compound & space group & method & result \\
\hline
orthorhombic Nb2CoB2 & Immm & DFT-r2SCAN & maximum ρλ over the transport axes 24.3 ×10⁻¹⁶ Ω m² \\
hexagonal YbPt3Ga2 & P6/mmm & DFT-r2SCAN & maximum ρλ over the transport axes 38.9 ×10⁻¹⁶ Ω m² \\
tetragonal Y3Ni2Cu & P4/mmm & DFT-r2SCAN & maximum ρλ over the transport axes 14.7 ×10⁻¹⁶ Ω m² \\
tetragonal PdCu4Zn4 & I4/mmm & DFT-r2SCAN & maximum ρλ over the transport axes 8.28 ×10⁻¹⁶ Ω m² \\
tetragonal Hf5TaRu4 & P4/mmm & DFT-r2SCAN & maximum ρλ over the transport axes 40.9 ×10⁻¹⁶ Ω m² \\
tetragonal CaY4Au5 & P4/mmm & DFT-r2SCAN & maximum ρλ over the transport axes 18.5 ×10⁻¹⁶ Ω m² \\
hexagonal PaIrAl & P-62m & DFT-r2SCAN & maximum ρλ over the transport axes 48.3 ×10⁻¹⁶ Ω m² \\
RuRh2Pt2 & Immm & DFT-r2SCAN & maximum ρλ over the transport axes 5.59 ×10⁻¹⁶ Ω m² \\
Y2Pd4P3 & I-4m2 & DFT-r2SCAN & maximum ρλ over the transport axes 266 ×10⁻¹⁶ Ω m² \\
NbCuGe & I4/mmm & DFT-r2SCAN & maximum ρλ over the transport axes 38.4 ×10⁻¹⁶ Ω m² \\
tetragonal HfNi9Zn2 & P4/mmm & DFT-r2SCAN & maximum ρλ over the transport axes 33.9 ×10⁻¹⁶ Ω m²; current spin polarization 9 % \\
monoclinic Ce2Tc3Cu & C2/m & DFT-r2SCAN & maximum ρλ over the transport axes 18.6 ×10⁻¹⁶ Ω m² \\